formula & space group & case & functional & remark & specific surface energy [J/m^2] \\
\hline
Li4SnSe4 & Pnma, No. 62 & (2 1 0) surface plane & r2SCAN+rVV10 & perhaps lowered by a distortion & 0.38 \\
In2TeSe & P-6m2, No. 187 & (0001) surface plane & DFT-r2SCAN & - & 0.03 \\